compound	symmetry	method	result
TmAgW₂O₈	P2/c	HSE06	unit cell volume (Z = 2) 306.5 Å³
ScSbS₃	Pnma	r²SCAN+rVV10	unit cell volume 459.4 Å³; number of formula units Z 4
GaY₃N₄	P3m1	PET-OMAD-S (machine-learned potential)	unit cell volume (Z = 1) 126.7 Å³; volume per atom 15.83 Å³
BaH₄O₂Br₂	C2/c	HSE06	unit cell volume (36 atoms) 587.5 Å³; volume per atom 16.32 Å³
Pt₃NiS₈	R-3m	HSE06+D3	unit cell volume (hexagonal axes, Z = 3) 690.2 Å³; volume per atom 19.17 Å³
PbBi₂S₄	R-3m	r²SCAN+rVV10	unit cell volume (hexagonal axes, Z = 3) 549.5 Å³
Ba₂SrPbSe₄	P2/m	PBEsol	unit cell volume (8 atoms) 256.1 Å³
CuZnSn₂O₆	R3	r2SCAN	unit cell volume (hexagonal axes) 340.1 Å³; number of atoms in the cell 30; volume per atom 11.34 Å³